DFT results

Q: What does r²SCAN+rVV10 with HSE06 band edges give for a Br antisite on the O site (BrO) in PrOBr (P4/nmm) (remark: further charges may be stable; 4f levels left out)?
A: The (+/0) level relative to the valence band maximum is 4.80 eV and the (+/0) level's depth below the conduction band minimum is 0.73 eV.

Task: estimate the r2SCAN meta-GGA result for Fr2Na6Te3Se (Fmm2).
Answer: electron band mass 0.25 m_e